Computed values

Calculations on the (100) face of Zr4NiGe (No. 97) (film thickness 6.5 Å) with PBEsol+DMFT yield a Sommerfeld parameter γ of 13.878 mJ/(mol K²).

With PBEsol+DMFT, we obtain for B19 VPt (uniaxial strain ε = +1.5% along [001]) a Sommerfeld parameter γ of 6.632 mJ/(mol K²).

With PBEsol+DMFT, we obtain for VTaGe4 (No. 12) a Sommerfeld parameter γ of 5.802 mJ/(mol K²).

Calculations on TaCo5 (Cmmm) (on the lattice of TaRh5) with PBEsol+DMFT yield a Sommerfeld parameter γ of 135.00 mJ/(mol K²).

Calculations on MoRh (No. 123) with PBEsol+DMFT yield a Sommerfeld parameter γ of 2.804 mJ/(mol K²).

Calculations on CdNbAu2 (No. 123) with PBEsol+DMFT yield a Sommerfeld parameter γ of 6.720 mJ/(mol K²).

With PBEsol+DMFT, we obtain for Pt5Ni3 (No. 65) a Sommerfeld parameter γ of 59.984 mJ/(mol K²).

With PBEsol+DMFT, we obtain for LaNiAu2 (No. 63) a Sommerfeld parameter γ of 6.772 mJ/(mol K²).

Calculations on TiMoCo3Pt3 (No. 115) ((001) in-plane biaxial strain of -0.75%) with PBEsol+DMFT yield a Sommerfeld parameter γ of 53.328 mJ/(mol K²).

Calculations on AgVO3 (No. 167) with PBEsol+DMFT yield a Sommerfeld parameter γ of 1.625 mJ/(mol K²).

With PBEsol+DMFT, we obtain for Mo2Ir (No. 139) (remark: doubtful: differences from other cells or methods may come from unequal k-meshes, smearings or other settings) a Sommerfeld parameter γ of 4.161 mJ/(mol K²).

Calculations on HfMoZr4N6 (No. 6) (uniaxial strain ε = +1.2% along [001]) with PBEsol+DMFT yield a Sommerfeld parameter γ of 9.44 mJ/(mol K²).

With PBEsol+DMFT, we obtain for Ba3NbO5 (No. 71) a Sommerfeld parameter γ of 17.793 mJ/(mol K²).

Calculations on a (110) thin film of ordered Hf0.5Zr0.5Ag (thickness of about 7 Å, with substitution of the outermost Zr by Nb) with PBEsol+DMFT yield a Sommerfeld parameter γ of 4.602 mJ/(mol K²).

Calculations on Mg4NiPtS8 (No. 12) (uniaxial strain ε = +1.6% along [100]) with PBEsol+DMFT yield a Sommerfeld parameter γ of 9.65 mJ/(mol K²).

Calculations on inverse perovskite Ti3InN with PBEsol+DMFT yield a Sommerfeld parameter γ of 14.780 mJ/(mol K²).

With PBEsol+DMFT, we obtain for TiAs (No. 194) (uniaxial strain ε = +4.5% along [11-20]) a Sommerfeld parameter γ of 2.766 mJ/(mol K²).

Calculations on a (0001) thin film of Rh2Co (film thickness ~13 Å, {111}-oriented with respect to the parent cubic axes, Ag in place of the outermost Rh) with PBEsol+DMFT yield a Sommerfeld parameter γ of 30.42 mJ/(mol K²).

With PBEsol+DMFT, we obtain for the (110) face of Zr3Fe (No. 123) (film thickness 6.8 Å) a Sommerfeld parameter γ of 11.060 mJ/(mol K²).

Calculations on Mn4SnC2As (No. 187) (at the lattice parameters of Mn4GeC2As) with PBEsol+DMFT yield a Sommerfeld parameter γ of 61.568 mJ/(mol K²).

With PBEsol+DMFT, we obtain for CaTiS3 (Pm-3m) a Sommerfeld parameter γ of 1.375 mJ/(mol K²).

Calculations on tetragonal Mo2B (I4/mcm) with PBEsol+DMFT yield a Sommerfeld parameter γ of 5.511 mJ/(mol K²). In the lab, Mo2B (I4/mcm) shows a Sommerfeld coefficient of 8.52 mJ/(mol K²).

Calculations on MoV2TaC4 (R3m) with PBEsol+DMFT yield a Sommerfeld parameter γ of 8.160 mJ/(mol K²).

With PBEsol+DMFT, we obtain for CoNi5Cu10 (No. 65) a Sommerfeld parameter γ of 97.57 mJ/(mol K²).

Calculations on NbW (Fd-3m) with PBEsol+DMFT yield a Sommerfeld parameter γ of 3.120 mJ/(mol K²).

With PBEsol+DMFT, we obtain for MgNi2Ga (No. 225) (at the lattice parameters of MgPd2Ga) a Sommerfeld parameter γ of 8.980 mJ/(mol K²).

Calculations on Fe3GaSn2 (No. 191) with PBEsol+DMFT (remark: not the ground state) yield a Sommerfeld parameter γ of 165.24 mJ/(mol K²).

With PBEsol+DMFT, we obtain for Ni2Ag2In5Bi (No. 156) ((0001) in-plane biaxial strain of +1.5%) a Sommerfeld parameter γ of 12.10 mJ/(mol K²).

With PBEsol+DMFT, we obtain for Sr3Rh7Cu2 (R-3m) (at 10 GPa) a Sommerfeld parameter γ of 32.26 mJ/(mol K²).

Calculations on the (110) face of ScZrRuCo (No. 99) (film thickness 9.0 Å) with PBEsol+DMFT yield a Sommerfeld parameter γ of 9.628 mJ/(mol K²).

With PBEsol+DMFT, we obtain for ordered Ta0.5Nb0.5B2 (No. 191) a Sommerfeld parameter γ of 2.511 mJ/(mol K²).

Calculations on RuVMo2N2 (No. 38) with PBEsol+DMFT yield a Sommerfeld parameter γ of 17.598 mJ/(mol K²).